Calculated properties

When Ba2CrPaS6 (P2_1/c) is calculated with DFT (r2SCAN), the stiffness coefficient c46 is -0.2 GPa. When kusachiite (bismuth cuprate) is calculated with DFT (r2SCAN), the stiffness coefficient c11 is 92.5 GPa, the stiffness coefficient c12 is 57.4 GPa, the stiffness coefficient c13 is 36.0 GPa, the stiffness coefficient c33 is 109 GPa, the stiffness coefficient c44 is 19.2 GPa and the stiffness coefficient c66 is 63.0 GPa. We ran DFT (r2SCAN) on AgBa (Cmcm) and found that its stiffness coefficient c11 is 36.3 GPa, its stiffness coefficient c12 is 15.3 GPa, its stiffness coefficient c13 is 19.3 GPa, its stiffness coefficient c22 is 29.0 GPa, its stiffness coefficient c23 is 18.3 GPa and its stiffness coefficient c33 is 39.3 GPa. We ran DFT (r2SCAN) on F6IrRb2 (P-3m1) and found that its stiffness coefficient c11 is 51.6 GPa, its stiffness coefficient c12 is 25.3 GPa, its stiffness coefficient c13 is 19.0 GPa, its stiffness coefficient c33 is 42.0 GPa, its stiffness coefficient c44 is 13.9 GPa and its stiffness coefficient c14 is -2.1 GPa. When Ni3PdSc4 (R-3m) is calculated with DFT (r2SCAN), the stiffness coefficient c11 is 179 GPa, the stiffness coefficient c12 is 88.0 GPa, the stiffness coefficient c13 is 85.4 GPa, the stiffness coefficient c33 is 180 GPa, the stiffness coefficient c44 is 45.0 GPa and the stiffness coefficient c14 is -2.1 GPa. We ran DFT (r2SCAN) on Au4Sn6Sr (I-42m) and found that its stiffness coefficient c11 is 84.3 GPa, its stiffness coefficient c12 is 62.9 GPa, its stiffness coefficient c13 is 50.4 GPa, its stiffness coefficient c33 is 108 GPa, its stiffness coefficient c44 is 15.3 GPa and its stiffness coefficient c66 is 23.2 GPa. We ran r²SCAN+rVV10 on Ba6P3Sb (P2_1/m) and found that its stiffness coefficient c46 is -0.3 GPa. We ran r²SCAN+rVV10 on KSnS4 (P21/c) and found that its stiffness coefficient c11 is 37.3 GPa, its stiffness coefficient c12 is 17.2 GPa, its stiffness coefficient c13 is 15.2 GPa, its stiffness coefficient c22 is 71.2 GPa, its stiffness coefficient c23 is 16.7 GPa and its stiffness coefficient c33 is 24.9 GPa. When Ba2InScTe5 (Cmc2_1) is calculated with r²SCAN+rVV10, the stiffness coefficient c44 is 15.0 GPa, the stiffness coefficient c55 is 28.4 GPa and the stiffness coefficient c66 is 19.7 GPa. When C24H22Cl2CoN6O2 (P-1) is calculated with r²SCAN+rVV10, the stiffness coefficient c44 is 11.1 GPa, the stiffness coefficient c55 is 10.2 GPa, the stiffness coefficient c66 is 7.0 GPa, the stiffness coefficient c14 is -4.5 GPa, the stiffness coefficient c15 is 1.3 GPa and the stiffness coefficient c16 is -0.6 GPa. When Ba6Cu3O11Y (Cm) is calculated with DFT (r2SCAN), the stiffness coefficient c46 is -0.2 GPa. When B4HoW (Pbam) is calculated with DFT (r2SCAN), the stiffness coefficient c44 is 218 GPa, the stiffness coefficient c55 is 216 GPa and the stiffness coefficient c66 is 224 GPa.